Ce2(CN2)NCl (space group Cmmm)
functional: r2SCAN meta-GGA
volume of the unit cell: 490.3 Å³
number of atoms in the cell: 28
volume per atom: 17.51 Å³

SrAg2Zn (space group R-3m)
functional: MACE-MPA-0 (machine-learned potential)
volume of the unit cell (hexagonal axes, 12 atoms): 298.9 Å³

YHfN2 (space group R-3m)
functional: r2SCAN meta-GGA
volume of the unit cell (hexagonal axes): 154.6 Å³
number of formula units Z: 3
volume per atom: 12.88 Å³

ZnSc2S4 thiospinel
functional: HSE06 hybrid DFT
volume of the unit cell (56 atoms): 1160 Å³
volume per atom: 20.71 Å³

α-Hg2MoO4 (space group C2/c)
functional: rev-vdW-DF2
volume of the unit cell: 462.6 Å³
number of formula units Z: 4

BaMg2P2O8 (space group P-3)
functional: GGA-PBEsol
volume of the unit cell: 197.9 Å³
number of formula units Z: 1

Al4PN3 (space group P-43m)
functional: PET-OMAD-S (machine-learned potential)
volume of the unit cell: 101.2 Å³
number of atoms in the cell: 8

LaScHf2O7 (space group C2)
functional: GGA-PBEsol
volume of the unit cell (22 atoms): 341.0 Å³